Calculated properties

## Bi15O16Te2Cl15 (P4mm)
HSE06+D3 results
calculated band gap with spin-orbit coupling: 1.43 eV
density: 7.98 g/cm³
energy above competing phases: 43 meV/atom

## Mg3Lu4Al (P4/mmm), biaxially strained by +1.2% in the (001) plane
r²SCAN+D3(BJ)+SOC results
density of states within about 0.2 eV of the Fermi level: 0.711 states/eV per atom
energy relative to the unstrained cell: 1.334 meV/atom
mean in-plane stress, positive in tension: 0.799 GPa

## perovskite LaTiO3 (Pnma), Cd substituting for La, 25% Cd-doped
PBEsol results
density of states within about 0.4 eV of the Fermi level: 0.435 states/eV per atom

## MgCrFe2B4 (Pmmm)
r2SCAN results
elastic constant (C44): 129 GPa
elastic constant (C55): 119 GPa
elastic constant (C66): 170 GPa

## amorphous In28Zn28Ga26Al18 oxide
r²SCAN+rVV10 results
remark: a learned potential made the glass
density: 5.47 g/cm³

## Mn2FeCo (I-4m2)
HSE06 results
remark: doubtful: it includes the strain energy of another functional's geometry
formation energy: 0.7 eV per atom

## non-crystalline Se62Sb38
r²SCAN+rVV10 results
remark: a learned potential made the glass; this method failed its lab check; its conductivities tend to be low
Allen-Feldman thermal conductivity (600 K): 0.183 W/(m K)

## In2AlN3 (P3m1)
rSCAN results
mean electron effective mass: 0.12 electron masses

## Li2Nb4O11 (C2/m)
r²SCAN+rVV10 results
energy above hull: 100 meV/atom
cohesive energy: 6.41 eV/atom
density: 4.03 g/cm³

## Cu2Al2SeS3 (C2), F substituting for S, 4c site at fractional coordinates (0.25, 0.27, 0.74), growth optimized for forming this defect
r²SCAN with HSE06 band edges results
formation energy with Fermi level at valence band top (charge +1): 0.63 eV
formation energy with Fermi level at valence band top (charge 0): 2.96 eV
formation energy with Fermi level at valence band top (charge -1): 4.78 eV

## AcAuSn (F-43m)
r2SCAN results
shear modulus: 19 GPa
Young's modulus: 51 GPa

## NbV2Pt (Ama2)
r2SCAN results
states at Fermi level with spin-orbit coupling: 0.97 per eV per atom
cohesive energy with spin-orbit coupling: 5.65 eV/atom

## Na2HgPb (F-43m)
r2SCAN results
nearest neighbours (Na–Hg): 3.19 Å
nearest neighbours (Na–Na): 3.19 Å
nearest neighbours (Na–Pb): 3.19 Å

## Ba2Ta15O32 (R-3)
r2SCAN results
bulk modulus: 146 GPa

## Mg3Hf2 (R-3m)
LDA results
density of states within about 0.4 eV of the Fermi level: 0.680 states/eV per atom

## Ti2Ta2Ru3Cu (R3m), (11-20) facet, film thickness 4.4 Å
HSE06 results
calculated band gap: 0.0 eV